crystal  symmetry  method  magnitude of the largest Ce magnetic moment within atomic spheres [μ_B]
ordered Na0.5Li0.5CeBr4  P2/m  HSE06  0.99